Al2B2N3Sb (Amm2) by PBE => conventional cell volume (16 atoms) 234.3 Å³, volume per atom 14.64 Å³
AlNaSiO4 (I-4) by r2SCAN => volume of the unit cell (14 atoms) 184.7 Å³
Pb2NbSnO6 (lead niobium tin oxide) (P4/mmm) by RPBE => unit cell volume (Z = 1) 148.5 Å³, volume per atom 14.85 Å³
ZrNb3Al2C2 (zirconium niobium aluminum carbide) (P3m1) by vdW-DF2 => unit cell volume (8 atoms) 127.8 Å³